Calculated properties

Task: estimate the r2SCAN+rVV10 result for tetragonal K2ZnV2O7 (space group #113).
Answer: net magnetic moment 0.00 μB/atom

Task: estimate the r2SCAN meta-GGA result for trigonal Ba3Mg2PuO9 (space group #164).
Answer: net magnetic moment 0.07 μB/atom

Task: estimate the r2SCAN meta-GGA result for rhombohedral Ti3N (space group #167).
Answer: net magnetic moment 0.00 μB/atom

Task: estimate the r2SCAN+rVV10 result for FrGdSe4 (space group P4/nbm).
Answer: net magnetic moment 0.00 μB/atom

Q: What does AM05 give for tetragonal Lu4NbV3Si4 (space group #121)?
A: The net magnetic moment is 0.00 μB/atom.

Q: What does r2SCAN+rVV10 give for Al4SiC4 (space group P63mc)?
A: The net magnetic moment is 0.00 μB/atom.

Task: estimate the r2SCAN meta-GGA result for tetragonal FePdPt6 (space group #123).
Answer: net magnetic moment 0.68 μB/atom

Q: What does r2SCAN+U+rVV10 give for monoclinic Na4NiI6F (space group #8)?
A: The net magnetic moment is 0.00 μB/atom.

Q: What does r2SCAN meta-GGA give for orthorhombic Sc4Hf (space group #65)?
A: The net magnetic moment is 0.06 μB/atom.

Task: estimate the HSE06 hybrid DFT result for tetragonal Rh2Co4AlGa5 (space group #139).
Answer: net magnetic moment 0.35 μB/atom

Q: What does optB86b-vdW give for tetragonal thallium indium diselenide?
A: The net magnetic moment is 0.00 μB/atom.

Q: What does r2SCAN meta-GGA give for tetragonal La9ScMg2 (space group #123)?
A: The net magnetic moment is 0.00 μB/atom.

Q: What does r2SCAN meta-GGA give for cubic Ni2GaO4 (space group #227)?
A: The net magnetic moment is 0.43 μB/atom.

Q: What does TM give for cubic RuCu2Ag (space group #216)?
A: The net magnetic moment is 0.38 μB/atom.

Task: estimate the r2SCAN+U result for cubic Ba2YFeO6 (space group #225).
Answer: net magnetic moment 0.00 μB/atom

Task: estimate the r2SCAN meta-GGA result for cristobalite-type boron arsenate.
Answer: net magnetic moment 0.00 μB/atom

Q: What does HSE06 hybrid DFT give for tetragonal Mn3P (space group #82) (+1.6% strain along [001], no Poisson relaxation)?
A: The net magnetic moment is 2.28 μB/atom.

Q: What does r2SCAN meta-GGA give for Y3SnN (space group Cmcm)?
A: The net magnetic moment is 0.00 μB/atom.

Task: estimate the r2SCAN meta-GGA result for orthorhombic TlCuPuS3 (space group #63).
Answer: net magnetic moment 0.67 μB/atom

Task: estimate the DFT (PBEsol) result for trigonal CoAg2CuIn2 (space group #156).
Answer: net magnetic moment 0.13 μB/atom

Q: What does r2SCAN+U give for triclinic Cu2SnV3(PO4)6 (space group #1)?
A: The net magnetic moment is 0.08 μB/atom.

Q: What does r2SCANh give for Ag12Al11AsSe12S12 (space group P1)?
A: The net magnetic moment is 0.00 μB/atom.

Q: What does HSE06 hybrid DFT give for cubic ScNiCoIn (space group #216) (using the ScIrCoIn cell parameters)?
A: The net magnetic moment is 0.33 μB/atom.

Q: What does PBEsol+U give for SrCu3O4 (space group Cmmm) (remark: doubtful)?
A: The net magnetic moment is 0.12 μB/atom.

Q: What does r2SCAN meta-GGA give for V5W4Zn (space group P4/mmm)?
A: The net magnetic moment is 0.00 μB/atom.

Task: estimate the r2SCAN meta-GGA result for hexagonal HfNb3S6 (space group #182).
Answer: net magnetic moment 0.09 μB/atom

Task: estimate the r2SCAN meta-GGA result for monoclinic NiZn2 (space group #12).
Answer: net magnetic moment 0.00 μB/atom

Q: What does r2SCAN meta-GGA give for RbScW2O8 (space group P-3m1)?
A: The net magnetic moment is 0.00 μB/atom.

Q: What does r2SCAN meta-GGA give for trigonal Ti2MoN3 (space group #164)?
A: The net magnetic moment is 0.00 μB/atom.

Q: What does r2SCAN meta-GGA give for ErIrO4 (space group P21/c) (remark: 4f moments left out)?
A: The net magnetic moment is 0.00 μB/atom.

Q: What does r2SCAN+rVV10 give for TlPtUSe3 (space group Cmcm)?
A: The net magnetic moment is 0.00 μB/atom.

Task: estimate the r2SCAN meta-GGA result for tetragonal TiRhZn (space group #99).
Answer: net magnetic moment 0.00 μB/atom